Computed values

hexagonal zinc metatitanate by r2SCAN -> mean net atomic charge of Zn from Bader analysis 1.40 e, mean net atomic charge of Ti from Bader analysis 2.31 e, mean net atomic charge of O from Bader analysis -1.24 e
Sc$_2$SbN (P4/nmm, tetragonal) by r2SCAN -> mean net atomic charge of Sc from Bader analysis 1.74 e, mean net atomic charge of Sb from Bader analysis -1.60 e, mean net atomic charge of N from Bader analysis -1.87 e
Ga$_2$ZnTa (P4/mmm, tetragonal) by BEEF-vdW -> volume per atom 16 Å^3/atom
K2LiP (Cmcm) by r2SCAN+rVV10 -> EFG V$_{zz}$ (K) -1.56 ×10²¹ V/m², quadrupole asymmetry parameter for potassium 0.67, unsigned quadrupole coupling constant (QCC) of K 2.28 MHz, frequency of the uppermost K NQR line 1.22 MHz, EFG V$_{zz}$ (Li) -0.50 ×10²¹ V/m², quadrupole asymmetry parameter for lithium 0.05
NbW2C3 (P-6m2) by PBEsol -> incompressibility 372 GPa
Cs2Dy2NpS6 (C2/m) by r2SCAN+rVV10 -> 3p-projected electron count per S site in the occupied bands 4.8, S 3p-band center vs. VBM (occupied states) -1.84 eV
rubidium hexafluorouranate(IV) (Immm, orthorhombic) by r2SCAN+U -> minimum uranium–fluorine bond distance d$_{min}$ 2.21 Å, minimum rubidium–fluorine bond distance d$_{min}$ 2.80 Å
PuRbF$_6$ (R$\bar{3}$, rhombohedral) by r2SCAN+U -> formation energy relative to the convex hull 0.0 meV per atom, density ρ 5.41 g/cm3
Sc$_2$Cu$_3$RbS$_5$ (Cmcm, orthorhombic) by HSE06 -> calculated band-gap energy 2.1 eV
a-La$_{18.18}$Hf$_{18.18}$O$_{63.64}$, Nb$_{Hf}$ defect by HSE06 (remark: this method failed its lab check; a learned potential made the glass) -> σ of ε(+1/0) − E$_{VBM}$ over sites 0.11 eV, σ of ε(0/-1) − E$_{VBM}$ over sites 0.27 eV
Bi$_2$NiY$_6$ (P$\bar{6}$2m, hexagonal) by r2SCAN+rVV10 -> ρλ figure of merit along the worst transport axis 71.6 ×10⁻¹⁶ Ω m², spin polarization of the current 65 %
aluminum iodide (P2$_1$/c, monoclinic) by B3LYP (remark: it relaxed far from the starting structure) -> enthalpy of formation -0.9 eV/atom; vs observed: formation enthalpy -75 kcal/mol (298 K)
film of Lu(0001) (P6$_3$/mmc) on MoB(001) (I4$_1$/amd) by r2SCAN+rVV10 -> work of separation W$_{sep}$ 3.99 J/m², shortest nearest-neighbor distance across the interface 2.38 Å, contact potential -1.23 eV
Sc2InS4 (Fd-3m) by r2SCAN -> density ρ 3.50 g/cm3, energy relative to competing phases 58 meV per atom, total DOS at the Fermi energy 0.42 per eV per atom
C$_8$H$_{12}$FeK$_2$N$_{12}$ (R$\bar{3}$, rhombohedral) by r2SCAN+rVV10 -> phonon contribution to the Helmholtz free energy (T = 50 K) 181 meV per atom, phonon contribution to the Helmholtz free energy (T = 100 K) 179 meV per atom, phonon contribution to the Helmholtz free energy (T = 200 K) 170 meV per atom, phonon contribution to the Helmholtz free energy (T = 298 K) 156 meV per atom, phonon contribution to the Helmholtz free energy (T = 600 K) 87 meV per atom, phonon contribution to the Helmholtz free energy (T = 1000 K) -47 meV per atom
SrCaB$_5$O$_9$Cl·H$_2$O (P1, triclinic), 300 K by r2SCAN -> ω at 90% κ$_{ph}$ accumulation (100 nm grains) 461 cm-1